Calculations on tantalum(IV) oxide (TaO2) (space group P63/mmc, #194) with optB88-vdW yield a unit cell volume (Z = 2) of 74.53 Å³. With GGA-PBEsol, we obtain for ordered TaSi1.5Ge0.5C2 (space group I-4m2, #119) a unit cell volume of 270.3 Å³ and a number of atoms in the cell of 20.